ilmenite nickel titanium trioxide (R-3, no. 148) was studied in LDA, where its Ni spin moment equals 1.36 μB. As measured, it has an ordered moment of 2.3 μB (for Ni, neutron diffraction). pyrite-type nickel diselenide (Pa-3, no. 205) was studied in PBE, where its Ni spin moment equals 0.00 μB. Within LDA, L21 AlHfNi2 is found to have a Ni spin moment of 0.00 μB.